{"formula": "phenacite-type trigermanium tetranitride", "case": "holes in the valence band", "xc": "r2SCAN+SOC", "Seebeck coefficient at 600 K (doping 1e+18 per cm³) [μV/K]": 772, "Seebeck coefficient at 600 K (doping 1e+19 per cm³) [μV/K]": 574, "Seebeck coefficient at 600 K (doping 1e+20 per cm³) [μV/K]": 375, "Seebeck coefficient at 600 K (doping 1e+21 per cm³) [μV/K]": 177}
{"formula": "Ca2Nb2O7", "sg": "Cmc21", "case": "holes", "xc": "r2SCAN+SOC", "Seebeck coefficient at 300 K (doping 1e+18 per cm³) [μV/K]": 681, "Seebeck coefficient at 300 K (doping 1e+19 per cm³) [μV/K]": 483, "Seebeck coefficient at 300 K (doping 1e+20 per cm³) [μV/K]": 286, "Seebeck coefficient at 300 K (doping 1e+21 per cm³) [μV/K]": 94}
{"formula": "Al6 Pd1 Y2", "sg": "P-3m1, no. 164", "xc": "PET-MAD-S 1.6 (machine-learned potential)", "lowest optical phonon at the zone centre (negative if imaginary) [cm⁻¹]": 96.81}
{"formula": "Pb2YUO8", "sg": "Cmmm", "xc": "r²SCAN", "nearest neighbours (U–O) [Å]": 2.06, "nearest neighbours (Pb–O) [Å]": 2.19, "nearest neighbours (Y–O) [Å]": 2.23}
{"formula": "As2P", "sg": "Cm", "xc": "r2SCAN+rVV10", "remark": "without LO-TO splitting", "highest zone-center phonon frequency [cm-1]": 384}
{"formula": "elemental selenium", "sg": "C2/c, no. 15", "case": "(001) biaxial strain, ε = +0.5%", "xc": "r2SCAN+D3(BJ)", "longest distance from Se to its first shell of neighbours [Å]": 2.367, "strain normal to the (001) plane [%]": -0.402}
{"formula": "Pt2Ga2Al", "sg": "P-3m1", "xc": "r²SCAN", "quadrupole coupling size (Al) [MHz]": 16.3, "highest NQR line (Al) [MHz]": 4.88}
{"formula": "Ag1 Cu2", "sg": "Cm, no. 8", "case": "Zn-on-Cu substitution (site 3 of 6), 1-in-24 replacement", "xc": "PBEsol", "density of states within about 0.4 eV of the Fermi level [states/eV per atom]": 0.295}
{"formula": "a-SiC (mass density 2.539 g cm⁻³)", "xc": "r²SCAN", "remark": "a learned potential made the glass", "static dielectric constant": 12.611}
{"formula": "Fe1 Ru1 Sc1 Zr1", "sg": "F-43m, no. 216", "case": "(001)-plane biaxial strain: -2.25%, cell clamped out of plane", "xc": "r²SCAN", "density of states within about 0.2 eV of the Fermi level [states/eV per atom]": 0.462, "mean Fermi velocity [10⁵ m/s]": 5.863, "energy relative to the unstrained cell [meV/atom]": 21.10, "mean in-plane stress, positive in tension [GPa]": -9.876}
{"formula": "Pt2 Rb1 Se3", "sg": "R-3m, no. 166", "case": "negative charge carriers (e⁻)", "xc": "r2SCAN+SOC", "remark": "The undoped crystal's own electrons and holes change the coefficient by 10 μV/K or more up to 10¹⁸ per cm³ at 900 K, and the second set's often at heavier doping and lower temperature too. Those values hang on the gap, and on giving electrons and holes the same relaxation time. r2SCAN usually makes a gap too narrow. HSE06 gives these bands a gap of 1.53 eV", "Seebeck coefficient at 600 K (doping 1e+18 per cm³) [μV/K]": -578, "Seebeck coefficient at 600 K (doping 1e+19 per cm³) [μV/K]": -381, "Seebeck coefficient at 600 K (doping 1e+20 per cm³) [μV/K]": -194, "Seebeck coefficient at 600 K (doping 1e+21 per cm³) [μV/K]": -58}
{"formula": "NaAlSiO4", "sg": "Pca21", "case": "Al on Na's site, site 4a at 0.02 0.05 0", "xc": "HSE06", "remark": "further charges may be stable", "transition level above valence band (+2/+1) [eV]": 4.39, "transition level below conduction band (+2/+1) [eV]": 2.13, "transition level above valence band (+1/0) [eV]": 4.44, "transition level below conduction band (+1/0) [eV]": 2.08}
{"formula": "Au3 In4 La1", "sg": "P4/mmm, no. 123", "xc": "r²SCAN", "superconducting gap [meV]": 0.13, "London penetration depth [nm]": 45, "coherence length [nm]": 790, "Sommerfeld coefficient with phonon enhancement [mJ/(K² mol of formula units)]": 13, "states of both spins at Fermi level [per eV per atom]": 0.43, "plasma energy [eV]": 5.4}
{"formula": "Ga2SbAs", "sg": "P1", "case": "Cm order with 58% unlike pairs", "xc": "PET-OMat-S (machine-learned potential)", "volume [Å³/atom]": 26.9}
{"formula": "cubic Laves phase GdFe2", "experiment": "a = 7.367 Å (as prepared, not degassed, possible hydrogen contamination)", "xc": "vdW-DF2", "lattice constant a [Å]": 7.496}
{"formula": "Al3 As3 In1 Sb1", "sg": "P3m1, no. 156", "case": "(0001) biaxial strain, ε = +2%", "xc": "r²SCAN", "mean electron effective mass [m_e]": 0.12}